Crystal  Method  Boundary energy [J/m²]  Segregation energy [eV per solute]  Segregation energy of the least bound solute [eV]  Boundary expansion [Å]
palladium Σ = 11 (113) coincidence-site-lattice boundary containing yttrium  Ours   (PBE)  0.188  -0.285  -0.285  0.730